{"compound": "monoclinic chromium arsenide CrAs2", "space_group": "C2/m, monoclinic", "system": "+4.5% strain applied along the [001] axis", "method": "PBEsol+DMFT", "electronic specific heat coefficient Cel/T [mJ/(mol K²)]": 4.359}
{"compound": "tetragonal TaRhZn2 intermetallic", "space_group": "P4mm, tetragonal", "method": "DFT (r2SCAN)", "E above hull [meV per atom]": 110, "E_coh [eV atom⁻¹]": 4.38, "DOS at the Fermi level [per eV per atom]": 0.28, "γ_bare [mJ/(mol K²)]": 2.64, "ρ_calc [g/cm^3]": 11.65, "formation energy per atom including spin-orbit coupling [eV atom⁻¹]": -0.295}
{"compound": "orthorhombic nickel sulfide Ni3S", "space_group": "Cmcm, orthorhombic", "method": "PBEsol+DMFT", "electronic specific heat coefficient Cel/T [mJ/(mol K²)]": 12.628}
{"compound": "YFe6Sn6", "space_group": "P6/mmm", "method": "DFT (r2SCAN)", "E above hull [meV per atom]": 71, "E_coh [eV atom⁻¹]": 4.05, "DOS at the Fermi level [per eV per atom]": 0.43, "γ_bare [mJ/(mol K²)]": 13.3, "ρ_calc [g/cm^3]": 8.28, "formation energy per atom including spin-orbit coupling [eV atom⁻¹]": -0.075}
{"compound": "orthorhombic thorium cobalt germanide ThCoGe", "space_group": "Cmcm, orthorhombic", "method": "DFT (r2SCAN)", "E above hull [meV per atom]": 39, "E_coh [eV atom⁻¹]": 5.42, "DOS at the Fermi level [per eV per atom]": 0.63, "γ_bare [mJ/(mol K²)]": 4.44, "ρ_calc [g/cm^3]": 10.09, "formation energy per atom including spin-orbit coupling [eV atom⁻¹]": -0.579}
{"compound": "orthorhombic sodium molybdenum oxide Na2Mo2O7", "space_group": "Cmce, orthorhombic", "method": "DFT (r2SCAN)", "Cv (T = 50 K) [J/(mol K)]": 42, "Cv (T = 100 K) [J/(mol K)]": 106, "Cv (T = 200 K) [J/(mol K)]": 175, "Cv (T = 298 K) [J/(mol K)]": 209, "Cv (T = 600 K) [J/(mol K)]": 251, "Cv (T = 1000 K) [J/(mol K)]": 265, "experiment": "heat capacity = 217.15 J/(mol K) (298 K)"}
{"compound": "monoclinic La2In3Al2 intermetallic", "space_group": "C2/m, monoclinic", "method": "DFT (r2SCAN)", "E above hull [meV per atom]": 77, "E_coh [eV atom⁻¹]": 3.68, "DOS at the Fermi level [per eV per atom]": 0.38, "γ_bare [mJ/(mol K²)]": 6.23, "ρ_calc [g/cm^3]": 6.20}
{"compound": "monoclinic Ca3Rh4Sn2 intermetallic", "space_group": "C2/m, monoclinic", "method": "DFT (r2SCAN)", "E above hull [meV per atom]": 86, "E_coh [eV atom⁻¹]": 4.41, "DOS at the Fermi level [per eV per atom]": 0.61, "γ_bare [mJ/(mol K²)]": 12.87, "ρ_calc [g/cm^3]": 6.48, "formation energy per atom including spin-orbit coupling [eV atom⁻¹]": -0.569}
{"compound": "hexagonal Co3N", "system": "-0.75% strain applied along the [0001] axis", "method": "PBEsol+DMFT", "electronic specific heat coefficient Cel/T [mJ/(mol K²)]": 44.36}
{"compound": "orthorhombic strontium palladium antimonide Sr3Pd4Sb4", "space_group": "Pmmm, orthorhombic", "method": "r2SCAN+rVV10", "E above hull [meV per atom]": 10, "E_coh [eV atom⁻¹]": 4.08, "DOS at the Fermi level [per eV per atom]": 0.29, "γ_bare [mJ/(mol K²)]": 7.4, "ρ_calc [g/cm^3]": 7.07, "formation energy per atom including spin-orbit coupling [eV atom⁻¹]": -0.909}
{"compound": "Pd8BiSe2", "space_group": "P-1", "method": "DFT (r2SCAN)", "E above hull [meV per atom]": 56, "E_coh [eV atom⁻¹]": 3.85, "DOS at the Fermi level [per eV per atom]": 0.45, "γ_bare [mJ/(mol K²)]": 11.7, "ρ_calc [g/cm^3]": 10.87, "formation energy per atom including spin-orbit coupling [eV atom⁻¹]": -0.176}
{"compound": "tetragonal CrPt4Cu3 intermetallic", "space_group": "I4/mmm, tetragonal", "method": "DFT (r2SCAN)", "E above hull [meV per atom]": 9, "E_coh [eV atom⁻¹]": 4.99, "DOS at the Fermi level [per eV per atom]": 0.57, "γ_bare [mJ/(mol K²)]": 10.80, "ρ_calc [g/cm^3]": 15.51, "formation energy per atom including spin-orbit coupling [eV atom⁻¹]": -0.238}
{"compound": "amorphous Ge27Se50S23", "method": "r2SCAN+rVV10", "remark": "a learned potential made the glass", "phonon entropy at 300 K [k_B per atom]": 4.47, "phonon zero-point energy [meV per atom]": 33.1}
{"compound": "orthorhombic La2Ni2Sn3 intermetallic", "space_group": "Cmcm, orthorhombic", "method": "DFT (r2SCAN)", "E above hull [meV per atom]": 92, "E_coh [eV atom⁻¹]": 4.44, "DOS at the Fermi level [per eV per atom]": 0.47, "γ_bare [mJ/(mol K²)]": 7.77, "ρ_calc [g/cm^3]": 7.60, "formation energy per atom including spin-orbit coupling [eV atom⁻¹]": -0.592}
{"compound": "orthorhombic La6Pd5Ag intermetallic", "space_group": "Immm, orthorhombic", "method": "DFT (r2SCAN)", "E above hull [meV per atom]": 69, "E_coh [eV atom⁻¹]": 4.59, "DOS at the Fermi level [per eV per atom]": 0.85, "γ_bare [mJ/(mol K²)]": 24.0, "ρ_calc [g/cm^3]": 8.12}
{"compound": "Sr4CoTaO8", "space_group": "Cmmm", "method": "r2SCAN+U", "Cv (T = 50 K) [J/(mol K)]": 49, "Cv (T = 100 K) [J/(mol K)]": 133, "Cv (T = 200 K) [J/(mol K)]": 234, "Cv (T = 298 K) [J/(mol K)]": 281, "Cv (T = 600 K) [J/(mol K)]": 328, "Cv (T = 1000 K) [J/(mol K)]": 342}
{"compound": "rutile VO2", "space_group": "P42/mnm, tetragonal", "method": "PBEsol+DMFT", "electronic specific heat coefficient Cel/T [mJ/(mol K²)]": 17.748}
{"compound": "IrNi2Si4", "space_group": "R-3m", "method": "PBEsol+DMFT", "electronic specific heat coefficient Cel/T [mJ/(mol K²)]": 4.900}
{"compound": "Cu5Zn4Al", "space_group": "P4/mmm", "method": "DFT (r2SCAN)", "E above hull [meV per atom]": 20, "E_coh [eV atom⁻¹]": 3.03, "DOS at the Fermi level [per eV per atom]": 0.22, "γ_bare [mJ/(mol K²)]": 5.2, "ρ_calc [g/cm^3]": 8.04}
{"compound": "cubic Nb3Pd intermetallic", "space_group": "Pm-3n, cubic", "method": "PBEsol+DMFT", "electronic specific heat coefficient Cel/T [mJ/(mol K²)]": 11.392}
{"compound": "AuSn3As2", "space_group": "Immm", "method": "DFT (r2SCAN)", "E above hull [meV per atom]": 44, "E_coh [eV atom⁻¹]": 3.21, "DOS at the Fermi level [per eV per atom]": 0.43, "γ_bare [mJ/(mol K²)]": 6.06, "ρ_calc [g/cm^3]": 8.28, "formation energy per atom including spin-orbit coupling [eV atom⁻¹]": -0.049}
{"compound": "trigonal titanium nitride Ti2N", "space_group": "P-3m1, trigonal", "method": "DFT (r2SCAN)", "E above hull [meV per atom]": 31, "E_coh [eV atom⁻¹]": 6.15, "DOS at the Fermi level [per eV per atom]": 0.75, "γ_bare [mJ/(mol K²)]": 5.34, "ρ_calc [g/cm^3]": 4.93, "experiment": "Ti2N (P42/mnm): density = 4.91 g/cm³ (X-ray density)"}
{"compound": "monoclinic sodium manganese titanium sulfide Na2MnTiS4", "space_group": "P2/m, monoclinic", "method": "DFT (r2SCAN)", "Cv (T = 50 K) [J/(mol K)]": 40.8, "Cv (T = 100 K) [J/(mol K)]": 111.2, "Cv (T = 200 K) [J/(mol K)]": 168.8, "Cv (T = 298 K) [J/(mol K)]": 184.8, "Cv (T = 600 K) [J/(mol K)]": 196.0, "Cv (T = 1000 K) [J/(mol K)]": 198.4}
{"compound": "orthorhombic hafnium tin oxide HfSnO4", "space_group": "Pmn21, orthorhombic", "method": "PET-OMAD-S (machine-learned potential)", "wavenumber of the lowest-lying optical phonon at the Brillouin zone centre (negative if imaginary) [cm^-1]": 82.40, "orientation-averaged linear thermal expansion coefficient αL(300 K) [ppm/K]": 10.09, "macroscopic Grüneisen parameter at 300 K": 1.862, "heat capacity at 300 K under constant pressure [J/(mol K)]": 115.98, "entropy at 298.15 K [J/(mol K)]": 114.42}